r2SCAN gives PdRhF6 (space group R-3) (remark: may be too low, without LO-TO splitting) a frequency of the highest phonon mode of 566 1/cm. N12 gives V2In (space group I4/mmm, tetragonal) a lowest zone-centre optic mode frequency (negative when imaginary) of 155.3 1/cm. PBEsol gives TaTiGe (space group I4/mmm, tetragonal) an elastic stiffness c33 of 329.2 GPa, an elastic stiffness c44 of 71.46 GPa, a Poisson's ratio (Voigt–Reuss–Hill average) of 0.312, a polycrystalline longitudinal sound velocity of 5.173 km s⁻¹, a transverse wave speed cT in a polycrystalline solid of 2.703 km s⁻¹ and a Debye temperature from elastic wave velocities of 358.3 K. r²SCAN+rVV10 gives tetragonal MoO2(001) deposited on KI(100) a closest atomic contact across the interface of 2.79 Å and an interface dipole (ID) of 0.91 eV. MS0 predicts that the (101) surface of Ba5CaMg4 (space group P4/mmm, tetragonal) (12.7 Å thick film) (remark: doubtful) has a DOS near EF (about ±0.2 eV) of 1.134 states/eV per atom. r²SCAN+rVV10 predicts that LaYSe3 (space group Pnma, orthorhombic) has a modulus of elasticity in shear of 33.7 GPa, a Young's modulus of 87.3 GPa, a Poisson's ratio of 0.29, a density of 5.89 g/cc, a K of 70.2 GPa and an A^U of 0.52. HSE06 predicts that Ac3SbN2 (space group Cmcm, orthorhombic) has a theoretical VBM–CBM gap of 1.52 eV. HSE06 gives Cl on O's site next to a vacancy of O in Cu2O (space group Pn-3m) (remark: shallow levels aren't counted) a most positive stable charge state of 1 e and a most negative thermodynamically stable charge state of -1 e. HSE06 gives Li5Mn2CrO8 (space group C2/m, monoclinic) a max. abs. magnetic moment per Mn atom (within atomic spheres) of 2.62 μ_B and a max. abs. magnetic moment per Cr atom (within atomic spheres) of 2.40 μ_B. HSE06 + SOC predicts that electron carriers in ZnIn2SeS3 (space group P1, triclinic) has a maximum PF/τ at room temperature of 1.8 ×10¹⁰ W/(m K² s), a maximum PF/τ at 600 K of 4.9 ×10¹⁰ W/(m K² s) and a maximum PF/τ at 900 K of 8.8 ×10¹⁰ W/(m K² s). r²SCAN+rVV10 gives NaCa2PrF8 (space group I4/mmm, tetragonal) a mean atomic volume of 13.7 Å³/atom. PBEsol predicts that NiTa2O6 (space group C2/m, monoclinic) has a lowest zone-centre optic mode frequency (negative when imaginary) of -135.0 1/cm. r2SCAN gives Y2TaIr4Ga3 (space group P-4m2, tetragonal) a reflectance trough wavelength of 390 nm and a reflectance at the dip of 42 %. r²SCAN+rVV10 predicts that C12H12N2O2S2 (space group P-1, triclinic) has an electron effective mass at 20° from the b axis of 19 mₑ and an effective electron mass at 9° to the [1−1−1] direction of 25 mₑ. r2SCAN predicts that L21 ScNi2Ga has a partial DOS of Sc 3d states at EF per eV and Sc atom of 0.45, a partial DOS of Ni 3d states at EF per eV and Ni atom of 0.60, a partial DOS of Ga 4s states at EF per eV and Ga atom of 0.041 and a partial DOS of Ga 4p states at EF per eV and Ga atom of 0.41. r²SCAN+U shifted to the HSE06 gap gives SrMoF6 (space group P-1, triclinic) a n(0) of 1.64, an electronic part of the relative permittivity (εel) of 2.69, a 589 nm refractive index of 1.66, a long-wavelength Δn of 0.082, a birefringence Δn at 589 nm of 0.089 and a direct absorption onset at α = 1 μm⁻¹ of 4.59 eV. G0W0@r²SCAN, with spin-orbit coupling where it matters, averaged at 300 K gives Cd2ZnS3 (space group Imm2, orthorhombic) (start: r²SCAN, carriers: holes) a direction-averaged hole mass from G0W0 of 0.74 mₑ. r²SCAN+SOC predicts that PtIn3 (space group I4/mmm) has a theoretical VBM–CBM gap of 0.00 eV. r²SCAN+rVV10 predicts that Ho(10-10) deposited on Dy2O3(110) has a closest atomic contact across the interface of 2.14 Å and an interface dipole (ID) of 2.16 eV. r²SCAN+U predicts that BaCaCrF7 (space group P2/c, monoclinic) (absolute temperature 300 K) has a lattice contribution to the thermal conductivity parallel to a of 1.4 W/m-K, a lattice thermal conductivity κl in the b direction of 1.3 W/m-K and a phonon thermal conductivity parallel to c of 1.2 W/m-K. r2SCAN gives La3NiC4 (space group C2/m) an ε2 at 0.5 eV excluding the intraband (Drude) term of 35, an ε2 at 0.75 eV excluding the intraband (Drude) term of 40, an ε2 at 1 eV excluding the intraband (Drude) term of 36, an ε2 at 1.25 eV excluding the intraband (Drude) term of 26, an ε2 at 1.5 eV excluding the intraband (Drude) term of 18 and an ε2 at 2 eV excluding the intraband (Drude) term of 9.2. HSE06 predicts that B replacing C adjacent to a Si-site vacancy in 3C-SiC (remark: B_C–v_Si(+1) can rearrange into a lower defect; v_Si can rearrange into a lower defect) has a complex binding energy (B(C)^• + V(Si)^× ⇌ (B(C)-V(Si))^•, positive if bound) of 1.87 eV. r2SCAN predicts that TmCoC2 (space group Amm2) has a density of 9.17 g/cc, a formation energy with respect to competing phases of -63 meV atom⁻¹ and a N(EF) of 0.36 per eV per atom. r2SCAN predicts that Ti4InAlN2 (space group P-6m2) has an ε2 at 3 eV excluding the intraband (Drude) term of 13 and an ε2 at 5 eV excluding the intraband (Drude) term of 13. r2SCAN predicts that Sr2Au4Ga3Bi (space group P-4m2, tetragonal) has a hyperbolic spectral bandwidth Δ(ħω) of 0.00 eV and a mean imaginary dielectric constant ε₂ due to interband transitions at wavelengths of 800 to 2500 nm of 36. r²SCAN and r²SCAN+rVV10 gives PbICl (space group Pnma, orthorhombic) an electronic part of the relative permittivity (εel) of 6.62, an ionic dielectric constant ε_ion of 61.8, a refraction index of 2.57, a birefringence of 0.123, a below-bandgap Fresnel reflectance of 0.194 and a high-frequency polarizability α∞ of 14.1 Å³ per formula unit. r²SCAN with HSE06 band edges predicts that W replacing Ta in Ta2O5 (space group Cm, monoclinic) (on the 2a site, fractional coordinates 0.48, 0, 0.45) has a number of unpaired electrons in the +1 charge state of 0.00 and a number of unpaired electrons in the 0 charge state of 1. r²SCAN+rVV10 predicts that SrPtBi2 (space group Cmmm, orthorhombic) has an E_f of -0.65 eV per atom. HSE06 + SOC gives monoclinic GaTe (space group C2/m, monoclinic) a Seebeck coefficient α (undoped, direction of maximum σ, T = 900 K) of -512 μV K⁻¹, a Seebeck coeff. (intrinsic, 2nd most conductive direction, 900 K) of 297 μV K⁻¹ and a Seebeck coeff. (intrinsic, 3rd most conductive direction, 900 K) of -850 μV K⁻¹. r2SCAN predicts that MgPd4Ag (space group Cmmm) has a R(450 nm) of 54 %, a R(550 nm) of 59 %, a R(633 nm) of 62 % and a R(650 nm) of 63 %. r2SCAN gives La2Pt5Ga4 (space group Fmmm, orthorhombic) a La 5d PDOS per atom integrated over occupied states of 2.0, a La 5d-band center vs. EF (occupied states) of -3.10 eV, a La 4f PDOS per atom integrated over occupied states of 0.2, a La 4f-band center vs. EF (occupied states) of -2.21 eV, a Pt 5d PDOS per atom integrated over occupied states of 8.9 and a Pt 5d-band center vs. EF (occupied states) of -3.89 eV. r²SCAN with HSE06 band edges predicts that an Al self-interstitial in InAl3As4 (space group P-43m, cubic) (remark: further charges may be stable) has a number of unpaired electrons in the +3 charge state of 0.00, a number of unpaired electrons in the +2 charge state of 1 and a number of unpaired electrons in the +1 charge state of 0.00.